Simulation summary

Cs₂Hg₃Zr₂S₈ (space group P1̄) by HSE12s -> calculated smallest direct gap 3.150 eV
PtGe₂Te₂Se₂ (space group C2/m) by r²SCAN+SOC (remark: The undoped crystal's own electrons and holes change the coefficient by 10 μV/K or more up to 10¹⁸ per cm³ at 300 K, up to 10¹⁹ at 600 K and up to 10²⁰ at 900 K, and the second set's often at heavier doping and lower temperature too. Those values, of which some even have their sign reversed, hang on the gap, and on giving electrons and holes the same relaxation time. r2SCAN usually makes a gap too narrow. HSE06 gives these bands a gap of 0.40 eV) -> largest principal value of the undoped σ/τ tensor at 300 K 0.20 ×10¹⁸ per Ω m s, largest principal value of the undoped σ/τ tensor at 600 K 1.7 ×10¹⁸ per Ω m s, largest principal value of the undoped σ/τ tensor at 900 K 5.1 ×10¹⁸ per Ω m s, undoped σ/τ along the second-best conducting axis at 300 K 0.10 ×10¹⁸ per Ω m s, undoped σ/τ along the second-best conducting axis at 600 K 1.0 ×10¹⁸ per Ω m s, undoped σ/τ along the second-best conducting axis at 900 K 3.6 ×10¹⁸ per Ω m s
MnPdZn₂ (space group I4/mmm) by r²SCAN -> shear modulus G 52.0 GPa, modulus of elasticity 137 GPa, Poisson's ratio (μ) 0.32, crystal density 8.54 g/cm3, hydrostatic bulk modulus 125 GPa, elastic anisotropy (universal index) 1.7
ScCuSe2 (space group R-3m) by rev-vdW-DF2 -> E_form -1.03 eV per atom
Sc₃MgO (space group Cm) by r²SCAN -> average partial charge on scandium by Bader partitioning 0.42 e, average partial charge on magnesium by Bader partitioning 0.37 e, average partial charge on oxygen by Bader partitioning -1.56 e
KLaTi₂O₆ (space group C2/c) by r²SCAN -> atomic volume 16.6 Å^3/atom
SrZnOTe (space group P6₃mc) by r²SCAN+D3(BJ)-ATM -> average high-frequency dielectric constant 5.454, isotropically averaged refractive index n(λ → ∞) 2.335, n_e − n_o -0.307
Ta4W (space group I4/m) by r²SCAN+rVV10 -> atomic volume 17.4 Å^3/atom
AlB2-type ScZn₂ by GGA-PBEsol -> bulk elastic modulus 87 GPa
Ba₂Pd₅Si₄ (space group Fmmm) by r²SCAN -> bare plasma frequency ω_pl 4.05 eV, r.m.s. Fermi speed 5.50 ×10⁵ m/s, product of electrical resistivity ρ and carrier mean free path λ 17.1 ×10⁻¹⁶ Ω m², minimum plasma frequency 3.67 eV, maximum plasma energy ħω_p 4.29 eV, product of resistivity and electron mean free path along the most favourable axis 15.0 ×10⁻¹⁶ Ω m²
R-3m KTbS2(10-14) on I-42d SiO2(100) by r²SCAN+rVV10 with HSE06 band edges (remark: 4f levels left out) -> valence band offset E_v(KTbS₂) − E_v(SiO₂) 2.69 eV, conduction band offset E_c(KTbS₂) − E_c(SiO₂) -2.00 eV
SnGe₃I₈ (space group R3̄m) by r²SCAN+rVV10 -> mean Bader basin volume V_Bader of Sn 24.2 Å3, mean Bader basin volume V_Bader of Ge 19.5 Å3, mean Bader basin volume V_Bader of I 45.1 Å3
CuV₂O₄ (space group C2/c) by r²SCAN+U -> atomic volume 10.6 Å^3/atom
Pb₃MnBr₈ (space group C222) by r²SCAN+SOC -> anisotropy constant K 0.0018 MJ/m³, anisotropy energy E_ani 0.0046 meV per magnetic atom, spin magnetization μ₀M 0.14 T
MgZnO₂ (space group P4/mmm), at 5 GPa by r²SCAN -> atomic volume 9.3 Å^3/atom
BaCaCu₂Si₂(112̄0) (space group P3̄m1), 4.1 Å thin film by LDA -> density of states within about 0.2 eV of the Fermi energy 1.001 states/eV per atom
Y₃Cu₁₁ (space group Immm) by r²SCAN -> spectral width of the indefinite-permittivity range 0.00 eV, avg. Im ε_inter for λ from 800 to 2500 nm 47
Al₂Se₅ (space group C2/m) by r²SCAN+rVV10 -> E_hull 36 meV per atom, cohesive energy E_c 3.68 eV per atom, crystal density 4.27 g/cm3
LiTbS2 (space group R-3m) by HSE (remark: 4f levels left out) -> calculated energy band gap 2.80 eV
ZrₓGe₁₋ₓO₂ (x = 0.975) (space group P2₁/c), random-alloy phase by HSE -> calculated band gap with SOC 5.10 eV, calculated E_g (direct) 5.16 eV
FeB-type HfSi (space group Pnma) by optPBE-vdW -> density of states within about 0.2 eV of the Fermi energy 0.226 states/eV per atom
Zn11AlSn (space group C2/m) by r²SCAN -> mean Bader basin volume V_Bader of Zn 15.5 Å3, mean Bader basin volume V_Bader of Al 11.6 Å3, mean Bader basin volume V_Bader of Sn 23.9 Å3
Li₄MnV₃O₈ (space group C2/m) by r²SCAN+U -> conduction-band effective mass 4.50 mₑ
WH (space group P6₃/mmc) by HISS+SOC -> frequency of the lowest Γ-point optical mode (negative values denote imaginary frequencies) 154.0 cm^-1
RhTi₃Se₆ (space group P3̄1m) by r²SCAN -> crystal density 6.02 g/cm3, E_compound − E_competing phases 14 meV per atom, cohesive energy E_c 4.63 eV per atom, density of states at the Fermi energy 0.49 per eV per atom
Ti4AlCN2 (space group P63/mmc) by r²SCAN -> interband imaginary permittivity ε″ at 3 eV 13, interband imaginary permittivity ε″ at 5 eV 10
CaRuGe (space group P4/nmm) by r²SCAN -> resistivity–mean free path product along the worst axis 118 ×10⁻¹⁶ Ω m²
CdCoOS, (100) film, about 11 Å thick (on the ordered crystal's own axes), with Pb for the outermost Cd by GGA-PBEsol -> avg. NN distance r_NN 2.208 Å, thickness d from the bottommost to the topmost atom 9.958 Å, separation between a replacement atom and the closest atom in the rest of the thin film 2.713 Å
BeAg₂GeO₄ (space group I4̄) by GGA-PBEsol (remark: doubtful) -> directionally averaged hole effective mass (harmonic mean) 2.739 mₑ
ThB₆ (space group Pm3̄m), hole transport by r²SCAN+SOC (remark: The undoped crystal's own electrons and holes change the coefficient by 10 μV/K or more up to 10²¹ per cm³ at 300 K, up to 10²¹ at 600 K and up to 10²¹ at 900 K, and the second set's often at heavier doping and lower temperature too. Those values, of which some even have their sign reversed, hang on the overlap, and on giving electrons and holes the same relaxation time. r2SCAN can close a real gap) -> Seebeck coefficient (1e+18 cm⁻³ doping, 600 K) -2 μV K⁻¹, Seebeck coefficient (1e+19 cm⁻³ doping, 600 K) -2 μV K⁻¹, Seebeck coefficient (1e+20 cm⁻³ doping, 600 K) -2 μV K⁻¹, Seebeck coefficient (1e+21 cm⁻³ doping, 600 K) -2 μV K⁻¹
Hf6PdBi2 (space group P-62m) by r²SCAN -> interband imaginary permittivity ε″ at 3 eV 14, interband imaginary permittivity ε″ at 5 eV 11
Sr₄PbS₅(100) (space group I4/mmm), 4.2 Å thin film by r²SCAN+rVV10 -> CBM depth below vacuum 2.13 eV